DFT results

formula  space group  system  functional  result
NdBi2O4Br  P4/mmm, #123  at T = 600 K  DFT-r2SCAN  median phonon group velocity (heat-carrying modes, κ_max direction) 1.9 km/s; median lifetime of heat-carrying phonons along the direction of highest thermal conductivity 6.1 ps
MgAs2O6  P-31m, #162  at T = 300 K  DFT-r2SCAN  median phonon group velocity (heat-carrying modes, κ_max direction) 3.5 km/s; median lifetime of heat-carrying phonons along the direction of highest thermal conductivity 9.7 ps
Sr2BN2Cl  Pnma, #62  at T = 300 K  DFT-r2SCAN  median phonon group velocity (heat-carrying modes, κ_max direction) 1.6 km/s; median lifetime of heat-carrying phonons along the direction of highest thermal conductivity 6.2 ps
Sr2MnO3F  P4/nmm, #129  at T = 300 K  r²SCAN+U  median phonon group velocity (heat-carrying modes, κ_max direction) 2.4 km/s; median lifetime of heat-carrying phonons along the direction of highest thermal conductivity 1.8 ps
Cs3GdSb2O6  P-3m1, #164  at T = 600 K  DFT-r2SCAN  median phonon group velocity (heat-carrying modes, κ_max direction) 1.7 km/s; median lifetime of heat-carrying phonons along the direction of highest thermal conductivity 7.7 ps
SrNb2O4  Pbcm  at 300 K  DFT-r2SCAN  median group velocity of heat-carrying phonons along the direction of lowest thermal conductivity 2.9 km/s; median phonon lifetime (heat-carrying modes, minimum-κ direction) 18 ps
Pd(NO3)2  P2_1/c, #14  at T = 300 K  r²SCAN+rVV10  median speed of heat-carrying phonons 2.3 km/s
jeppeite (K2Ti6O13)  -  at T = 300 K  DFT-r2SCAN  median phonon group velocity (heat-carrying modes, κ_max direction) 2.6 km/s; median lifetime of heat-carrying phonons along the direction of highest thermal conductivity 3.2 ps
MgPTe3  C2/m, #12  at T = 600 K  r²SCAN+rVV10  median group velocity of heat-carrying phonons along the direction of lowest thermal conductivity 1.2 km/s; median phonon lifetime (heat-carrying modes, minimum-κ direction) 19 ps
MnPdO4  C2/m, #12  at T = 300 K  r²SCAN+U+rVV10  median group velocity of heat-carrying phonons along the direction of lowest thermal conductivity 1.2 km/s; median phonon lifetime (heat-carrying modes, minimum-κ direction) 40 ps
RbYS4  P4/nbm, #125  at T = 300 K  DFT-r2SCAN  median group velocity of heat-carrying phonons along the direction of lowest thermal conductivity 1.9 km/s; median phonon lifetime (heat-carrying modes, minimum-κ direction) 13 ps
AgCrTeO6  Cc  at 600 K  DFT-r2SCAN  median group velocity of heat-carrying phonons along the direction of lowest thermal conductivity 1.7 km/s; median phonon lifetime (heat-carrying modes, minimum-κ direction) 6.2 ps
ScBr3  R-3, #148  at T = 600 K  r²SCAN+rVV10  median group velocity of heat-carrying phonons along the direction of lowest thermal conductivity 1.3 km/s; median phonon lifetime (heat-carrying modes, minimum-κ direction) 5.7 ps
TeSe2  C2, #5  at T = 600 K  r²SCAN+rVV10  median group velocity of heat-carrying phonons along the direction of lowest thermal conductivity 0.98 km/s; median phonon lifetime (heat-carrying modes, minimum-κ direction) 4.5 ps
NiPt2O6  P-31m  at 300 K  r²SCAN+U  median phonon group velocity (heat-carrying modes, κ_max direction) 2.0 km/s; median lifetime of heat-carrying phonons along the direction of highest thermal conductivity 22 ps
Ba4Y2Cu6O13  Pmmm, #47  at T = 300 K  DFT-r2SCAN  median phonon group velocity (heat-carrying modes, κ_max direction) 2.1 km/s; median lifetime of heat-carrying phonons along the direction of highest thermal conductivity 2.2 ps